Calculations on Y2Ti(AsF6)4F6 (P-1, triclinic) with r²SCAN yield a volume of the unit cell of 518.7 Å³ and a number of formula units Z of 1.
Calculations on wurtzite ZnSe (P63mc, hexagonal) with Stillinger-Weber (force field) yield a volume of the unit cell (4 atoms) of 91.09 Å³.
Calculations on Bi4Mn3ScO12 (C2) with r2SCAN+U yield a volume of the unit cell of 511.6 Å³ and a number of formula units Z of 2.
With r2SCAN+rVV10, we obtain for BaAl2Te4 (P2/m, monoclinic) a volume of the unit cell of 987.8 Å³, a number of atoms in the cell of 28 and a volume per atom of 35.28 Å³.
Calculations on CuAgP (F-43m, cubic) with r2SCAN+SOC yield a volume of the unit cell of 192.7 Å³ and a number of formula units Z of 4.
Calculations on Fe2Cr3O8 (R3m) with GGA-PBEsol yield a volume of the unit cell (hexagonal axes) of 404.4 Å³ and a number of formula units Z of 3.
With AM05, we obtain for Mo4W2Si3 (C2) a volume of the unit cell (18 atoms) of 310.2 Å³ and a volume per atom of 17.23 Å³.
Calculations on V4AlC3 MAX phase (P63/mmc, hexagonal) with GGA-PBE yield a volume of the unit cell of 168.5 Å³ and a number of formula units Z of 2.
Calculations on Mg3Sc2 (R-3m, rhombohedral) with GGA-PBEsol yield a volume of the unit cell (hexagonal axes) of 346.3 Å³, a number of atoms in the cell of 15 and a volume per atom of 23.09 Å³.
With SevenNet-0 (machine-learned potential), we obtain for Mg2GePbP4 (I-4, tetragonal) a volume of the unit cell (16 atoms) of 402.8 Å³.
Calculations on MoIr3 (P63/mmc) with PET-OMat-S (machine-learned potential) yield a volume of the unit cell of 116.8 Å³, a number of atoms in the cell of 8 and a volume per atom of 14.60 Å³.
With r²SCAN, we obtain for Zr2TiIr2 (Immm, orthorhombic) a volume of the unit cell (Z = 2) of 185.7 Å³.